| crystal | space group | method | result |
|---|---|---|---|
| CoCrS3 | P21/m | r²SCAN + SOC | orbital moments (spins along b, Co) 0.005 μB |
| NiRhIrPt | P4mm | r²SCAN + SOC | orbital moments (spins along c, Rh) 0.002 μB |